Calculated properties

| Crystal | Space group | Functional | Remark | Result |
|---|---|---|---|---|
| tetragonal Al₅PtCo₄ | P4/mmm | r²SCAN | - | convex hull distance ΔE_hull 29 meV atom⁻¹; cohesive energy 4.88 eV/atom; N(E_F) 0.26 per eV per atom; γ_bare 6.1 mJ/(mol K²); mass density 7.80 g/cm³; ΔH_f (incl. SOC) -0.618 eV/atom |
| a-SiZrAlCaOxNy (Si:Zr:Al:Ca = 67:17:9:7, O:N = 72:28) | - | r2SCAN+rVV10 | a learned potential made the glass | phonon entropy S_ph (T = 300 K) 1.70 k_B per atom; zero-point energy 96.6 meV atom⁻¹ |